First-principles data

apatite-type Ba2La3Si3O12F (300 K) was studied in r2SCAN meta-GGA, where its median mean free path (MFP) of heat-conducting phonons equals 46 nm, its v_median of heat-carrying phonons equals 2.7 km/s and its median relaxation time τ of the heat carriers equals 16 ps. Within r²SCAN+rVV10, diindium triselenide (space group R-3c, #167) (300 K) is found to have a median mean free path (MFP) of heat-conducting phonons of 24 nm, a v_median of heat-carrying phonons of 1.8 km/s and a median relaxation time τ of the heat carriers of 12 ps. Ba3SiS5 (space group Pnma, #62) (600 K) was studied in r²SCAN+rVV10, where its median mean free path (MFP) of heat-conducting phonons equals 15 nm, its v_median of heat-carrying phonons equals 2.2 km/s and its median relaxation time τ of the heat carriers equals 6.3 ps. Within r2SCAN meta-GGA, LiRaYS3 (space group Cmcm, #63) (600 K) is found to have a median mean free path (MFP) of heat-conducting phonons of 6.7 nm, a v_median of heat-carrying phonons of 2.3 km/s and a median relaxation time τ of the heat carriers of 4.8 ps. Within r²SCAN+U, O3-type sodium chromite (600 K) is found to have a median mean free path (MFP) of heat-conducting phonons of 10 nm, a v_median of heat-carrying phonons of 4.1 km/s and a median relaxation time τ of the heat carriers of 2.4 ps. Hg2GeSe4 (space group I-4, #82) (300 K) was studied in r²SCAN+rVV10, where its median mean free path (MFP) of heat-conducting phonons equals 60 nm, its v_median of heat-carrying phonons equals 1.5 km/s and its median relaxation time τ of the heat carriers equals 32 ps. Within r²SCAN+U, MnScO3 (space group P2_1/c, #14) (300 K) is found to have a median mean free path (MFP) of heat-conducting phonons of 2.3 nm, a v_median of heat-carrying phonons of 2.8 km/s and a median relaxation time τ of the heat carriers of 0.91 ps. Within r²SCAN+U, SrV2O(PO4)2 (space group Pnma, #62) (300 K) is found to have a median mean free path (MFP) of heat-conducting phonons of 2.9 nm, a v_median of heat-carrying phonons of 2.2 km/s and a median relaxation time τ of the heat carriers of 1.4 ps.